DFT results

Within r2SCAN+rVV10 with HSE06 band edges, the phosphorene/TiNBr vdW heterojunction (remark: unreliable, as it has next to no gap; this method failed a lab check: barrier for holes) is found to have a hole barrier from the lower sheet into the upper of -0.949 eV.

ZrSSe on MoTe2 was studied in r2SCAN+rVV10 with HSE06 band edges (remark: unreliable, as it has next to no gap; this method failed a lab check: barrier for holes), where its hole barrier from the lower sheet into the upper equals 1.10 eV.

Within r2SCAN+rVV10 with HSE06 band edges, Mo0.25W0.75Se2 on PtSeS (remark: this method failed a lab check: barrier for holes) is found to have a hole barrier from the lower sheet into the upper of -1.27 eV.

Within r2SCAN+rVV10 with HSE06 band edges, the PtTeSe/InSe vdW heterojunction (remark: this method failed a lab check: barrier for holes) is found to have a hole barrier from the lower sheet into the upper of -0.858 eV.

ZrNCl on MoSe2 was studied in r2SCAN+rVV10 with HSE06 band edges (remark: this method failed a lab check: barrier for holes), where its hole barrier from the lower sheet into the upper equals 1.789 eV.

Within r2SCAN+rVV10 with HSE06 band edges, the MoₓW₁₋ₓSe₂ (x = 0.5)/CdI₂ vdW heterojunction (remark: this method failed a lab check: barrier for holes) is found to have a hole barrier from the lower sheet into the upper of -1.233 eV.

the MoSSe/HfSe₂ vdW heterojunction was studied in r2SCAN+rVV10 with HSE06 band edges (remark: this method failed a lab check: barrier for holes), where its hole barrier from the lower sheet into the upper equals -0.269 eV.

Within r2SCAN+rVV10 with HSE06 band edges, the InOCl/PtSSe vdW heterojunction (remark: this method failed a lab check: barrier for holes) is found to have a hole barrier from the lower sheet into the upper of 2.68 eV.

Within r2SCAN+rVV10 with HSE06 band edges, the PtSeS/PdS₂ vdW heterojunction (remark: this method failed a lab check: barrier for holes) is found to have a hole barrier from the lower sheet into the upper of 0.381 eV.

GeH on HfS2 was studied in r2SCAN+rVV10 with HSE06 band edges (remark: unreliable, as it has next to no gap; this method failed a lab check: barrier for holes), where its hole barrier from the lower sheet into the upper equals -1.704 eV.

the MoSTe/MoSeTe vdW heterojunction was studied in r2SCAN+rVV10 with HSE06 band edges (remark: this method failed a lab check: barrier for holes), where its hole barrier from the lower sheet into the upper equals -0.240 eV.

Within r2SCAN+rVV10 with HSE06 band edges, WS2 on MoS2 (remark: this method failed a lab check: barrier for holes) is found to have a hole barrier from the lower sheet into the upper of -0.388 eV.